Computed values

compound; symmetry; system; functional; result; measured
CsMg4As3; P4/mmm; -; r2SCAN meta-GGA; entropy at 298.15 K 275.44 J/(mol K); -
tetragonal ordered FeS0.25Te0.75; P4mm, #99; +1.5% (001) biaxial strain; PBEsol+DMFT; γ 15.136 mJ/(mol K²); -
orthorhombic dicopper trioxide (Cu2O3); Cmmm, #65; -; r2SCAN meta-GGA; "CV at 50 K 11.5 J/(mol K); CV at 100 K 36.0 J/(mol K); CV at 200 K 74.0 J/(mol K); CV at 298 K 95.0 J/(mol K); CV at 600 K 115.5 J/(mol K); CV at 1000 K 121.5 J/(mol K)"; -
cubic Hf3ZrN3; I-43m, #217; -; r2SCAN meta-GGA; "E_above_hull 68 meV atom⁻¹; cohesive energy 7.24 eV per atom; total DOS at the Fermi energy 0.45 per eV per atom; unrenormalized Sommerfeld coefficient γ0 7.42 mJ/(mol K²); mass density 11.86 g/cm^3; formation energy with SOC -1.642 eV per atom"; -
monoclinic Sr3ZrSe5; C2/m, #12; -; PET-MAD, harmonic, on a structure that the potential relaxed and DFT didn't; "ω_upper/ω_lower of the lowest phonon gap (MLIP, 1 if none) 1; zero-point vibrational energy (ZPVE) from a machine-learning interatomic potential 23.2 meV atom⁻¹; S_vib (298 K, MLIP) 360.0 J/(mol K)"; -
tetragonal Ba2Ag5Ge3; P-4m2, #115; -; r2SCAN meta-GGA; "E_above_hull 126 meV atom⁻¹; cohesive energy 3.25 eV per atom; total DOS at the Fermi energy 0.35 per eV per atom; unrenormalized Sommerfeld coefficient γ0 8.3 mJ/(mol K²); mass density 7.14 g/cm^3"; -
hexagonal Zr6CrSb2; P-62m, #189; -1% [1-100] uniaxial strain; PBEsol+DMFT; γ 17.631 mJ/(mol K²); -
orthorhombic barium metatantalate (BaTa2O6); Pbam, #55; -; r2SCAN, harmonic; "r2SCAN first phonon gap ω_top/ω_bottom (no gap = 1) 1.01; r2SCAN-calculated energy of zero-point motion 63.7 meV atom⁻¹; DFT (r2SCAN) vibrational entropy at T = 298 K 199.8 J/(mol K)"; -
tetragonal TaMo2B2; P4/mbm, #127; +2.4% (001) biaxial strain; PBEsol+DMFT; γ 7.835 mJ/(mol K²); -
rhombohedral Ta7V6; R-3m, #166; -; r2SCAN meta-GGA; "E_above_hull 38 meV atom⁻¹; cohesive energy 6.50 eV per atom; total DOS at the Fermi energy 1.09 per eV per atom; unrenormalized Sommerfeld coefficient γ0 33.3 mJ/(mol K²); mass density 12.56 g/cm^3; formation energy with SOC -0.068 eV per atom"; -
tetragonal FeNbGe2(100) surface; P4/nmm, #129; d_slab = 5.4 Å; PBEsol+DMFT; γ 51.80 mJ/(mol K²); -
tetragonal Ba2Pt4AgZn3; P-4m2, #115; -; r2SCAN meta-GGA; "E_above_hull 89 meV atom⁻¹; cohesive energy 4.03 eV per atom; total DOS at the Fermi energy 0.21 per eV per atom; unrenormalized Sommerfeld coefficient γ0 5.0 mJ/(mol K²); mass density 10.77 g/cm^3; formation energy with SOC -0.577 eV per atom"; -
tetragonal CoTaO4; P-42_1m, #113; -; r2SCAN, quasi-harmonic to first order, at constant pressure, with the electrons' part, if any; r2SCAN-calculated heat capacity Cp at 300 K 107.4 J/(mol K); -
hexagonal Ba3Sr3As4P2; P-62m, #189; -; r2SCAN+rVV10; "vibrational entropy at 50 K 68 J/(mol K); vibrational entropy at 100 K 192 J/(mol K); vibrational entropy at 200 K 368 J/(mol K); vibrational entropy at 298 K 481 J/(mol K); vibrational entropy at 600 K 686 J/(mol K); vibrational entropy at 1000 K 838 J/(mol K)"; -
tetragonal TaCo4Zn3; I4/mmm, #139; -; r2SCAN meta-GGA; "E_above_hull 67 meV atom⁻¹; cohesive energy 3.98 eV per atom; total DOS at the Fermi energy 0.37 per eV per atom; unrenormalized Sommerfeld coefficient γ0 6.88 mJ/(mol K²); mass density 10.29 g/cm^3; formation energy with SOC -0.072 eV per atom"; -
cubic Ca3Co4P4; I-43m, #217; -; r2SCAN meta-GGA; "E_above_hull 42 meV atom⁻¹; cohesive energy 4.36 eV per atom; total DOS at the Fermi energy 0.29 per eV per atom; unrenormalized Sommerfeld coefficient γ0 7.6 mJ/(mol K²); mass density 4.71 g/cm^3"; -
monoclinic BaCaMn4P4; Pm, #6; -; PBEsol+DMFT; γ 118.6 mJ/(mol K²); -
cubic VMnFeAl; F-43m, #216; -; PBEsol+DMFT; γ 16.736 mJ/(mol K²); -
cubic Ta3Zn2N; P4_132, #213; -; r2SCAN, harmonic; "DFT (r2SCAN) vibrational entropy at T = 298 K 171.6 J/(mol K); highest zone-centre mode frequency from r²SCAN, neglecting LO–TO splitting 646 1/cm; largest imaginary phonon frequency (r2SCAN, given as negative, 0 if none) 0 1/cm; r2SCAN wavenumber of the lowest Γ-point optical phonon (negative when imaginary) 100 1/cm; r2SCAN phonon frequency averaged over all modes 231 1/cm; r2SCAN-calculated energy of zero-point motion 42.9 meV atom⁻¹"; -
tetragonal Sr3PuTe4; P4/mmm, #123; -; r2SCAN+rVV10; "E_above_hull 27 meV atom⁻¹; cohesive energy 4.31 eV per atom; total DOS at the Fermi energy 0.21 per eV per atom; unrenormalized Sommerfeld coefficient γ0 4.00 mJ/(mol K²); mass density 5.92 g/cm^3; formation energy with SOC -1.825 eV per atom"; -
orthorhombic HfRh; Immm, #71; -; r2SCAN meta-GGA; "E_above_hull 6 meV atom⁻¹; cohesive energy 6.84 eV per atom; total DOS at the Fermi energy 0.43 per eV per atom; unrenormalized Sommerfeld coefficient γ0 2.02 mJ/(mol K²); mass density 13.3 g/cm^3; formation energy with SOC -0.945 eV per atom"; HfRh (phase not stated): Sommerfeld coefficient = 2.5 mJ/(mol K²) (annealed 2 h at 1300 °C, low-temperature specific heat), formation enthalpy = -0.9929 eV/atom (standard enthalpy, calorimetry at 1400 K, high-temperature mixing calorimetry)
triclinic Rh2Zn13; P-1, #2; -; r2SCAN meta-GGA; "E_above_hull 46 meV atom⁻¹; cohesive energy 2.20 eV per atom; total DOS at the Fermi energy 0.28 per eV per atom; unrenormalized Sommerfeld coefficient γ0 9.8 mJ/(mol K²); mass density 8.29 g/cm^3"; -
tetragonal AgCuZnSiTe4; I-4, #82; -; r2SCAN+rVV10; "vibrational entropy at 50 K 59.2 J/(mol K); vibrational entropy at 100 K 138.4 J/(mol K); vibrational entropy at 200 K 252.0 J/(mol K); vibrational entropy at 298 K 326.4 J/(mol K); vibrational entropy at 600 K 461.6 J/(mol K); vibrational entropy at 1000 K 563.2 J/(mol K)"; -
rocksalt zirconium monocarbide (ZrC); -; -; r2SCAN meta-GGA; "CV at 50 K 3.0 J/(mol K); CV at 100 K 13.2 J/(mol K); CV at 200 K 29.0 J/(mol K); CV at 298 K 37.6 J/(mol K); CV at 600 K 46.2 J/(mol K); CV at 1000 K 48.4 J/(mol K)"; heat capacity = 37.8 J/(mol K) (B1)
tetragonal Rh4CoNi4; I4/mmm, #139; -; PBEsol+DMFT; γ 82.719 mJ/(mol K²); -
monoclinic Ca8Pt2Zn; Cm, #8; -; r2SCAN meta-GGA; "E_above_hull 65 meV atom⁻¹; cohesive energy 3.13 eV per atom; total DOS at the Fermi energy 0.71 per eV per atom; unrenormalized Sommerfeld coefficient γ0 18.5 mJ/(mol K²); mass density 3.82 g/cm^3; formation energy with SOC -0.436 eV per atom"; -
BaFe2Al3; Cmcm; -; r2SCAN meta-GGA; "E_above_hull 71 meV atom⁻¹; cohesive energy 3.88 eV per atom; total DOS at the Fermi energy 0.57 per eV per atom; unrenormalized Sommerfeld coefficient γ0 7.98 mJ/(mol K²); mass density 4.68 g/cm^3"; -
trigonal CoAu2AgIn(11-20) surface; P3m1, #156; d_slab = 4.3 Å; PBEsol+DMFT; γ 18.890 mJ/(mol K²); -
tetragonal V2FeB2; P4/mbm, #127; -; r2SCAN, harmonic; "DFT (r2SCAN) vibrational entropy at T = 298 K 73.5 J/(mol K); highest zone-centre mode frequency from r²SCAN, neglecting LO–TO splitting 792 1/cm; largest imaginary phonon frequency (r2SCAN, given as negative, 0 if none) 0 1/cm; r2SCAN wavenumber of the lowest Γ-point optical phonon (negative when imaginary) 230 1/cm; r2SCAN phonon frequency averaged over all modes 406 1/cm; r2SCAN-calculated energy of zero-point motion 75.5 meV atom⁻¹"; -
ZrCu2Ge2; I4/mmm; -; r2SCAN meta-GGA; "E_above_hull 86 meV atom⁻¹; cohesive energy 4.57 eV per atom; total DOS at the Fermi energy 0.31 per eV per atom; unrenormalized Sommerfeld coefficient γ0 3.70 mJ/(mol K²); mass density 7.84 g/cm^3"; -
tetragonal CoGa2; P4/mmm, #123; -; PBEsol+DMFT; γ 4.755 mJ/(mol K²); -
antiperovskite Y3TlC; -; -; DFT (PBEsol); "lowest optical-branch frequency at the BZ center (negative for an imaginary mode) 78.76 1/cm; orientation-averaged linear thermal expansion coefficient αL(300 K) 8.243 10⁻⁶/K; mode-averaged Grüneisen parameter at T = 300 K 1.254; Cp at 300 K 115.20 J/(mol K); entropy at 298.15 K 178.75 J/(mol K)"; -